Computed values

Task: estimate the GGA-PBEsol result for epsilon-Ag3Sn in Pmmn (remark: without LO-TO splitting).
Answer: highest-frequency Γ mode without LO–TO splitting 162 cm-1

Task: estimate the r²SCAN result for ZrMo₂Fe₉ in R3̄m, rhombohedral.
Answer: Mo quadrupolar coupling constant CQ (absolute value) 1.78 MHz and highest-frequency Mo NQR line 0.535 MHz

Task: estimate the r2SCAN+rVV10 result for a film of lithium(110) on Ti₆O(0001), lattice match 4.
Answer: work of separation W_sep 1.92 J/m2, shortest film–substrate distance 2.91 Å and ΔΦ (Li relative to Ti₆O) -1.46 eV

Task: estimate the GGA-PBEsol result for W₂Co₃Ag₃ in Amm2, orthorhombic (+2.25% shear strain between [100] and [001]).
Answer: DOS within ~0.2 eV of EF 1.024 states/eV per atom, energy relative to the unstrained structure 1.209 meV per atom and shear stress component 1.194 GPa

Q: What does r2SCAN with spin–orbit coupling give for BaCaPdO₃ in C2/m, monoclinic?
A: The spin splitting ΔEVB is 0.00 meV, the linear spin-splitting coefficient for holes is 0.00 eV Å, the conduction-electron spin splitting is 0.00 meV and the CB spin-splitting coefficient α is 0.00 eV Å.

Q: What does r²SCAN give for ZrCoIrGa in F4̄3m, cubic?
A: The largest magnetic moment from the spin density integrated over an atomic sphere is 1.52 μ_B.

As measured, PuSb (Fm-3m) has an ordered moment of 0.75 μB (NaCl type, for Pu, ferromagnetic phase).
Task: estimate the LDA result for rock-salt plutonium monoantimonide.
Answer: c12 4.34 GPa, c44 15.22 GPa, largest on-site spin moment 4.780 μ_B, Poisson's ratio (Hill) 0.281, polycrystalline longitudinal elastic wave velocity vl 3.290 km s⁻¹ and transverse acoustic velocity vT in polycrystalline form 1.816 km s⁻¹

Task: estimate the r²SCAN result for GdAl2Si2 in P-3m1.
Answer: calculated bandgap energy 0.00 eV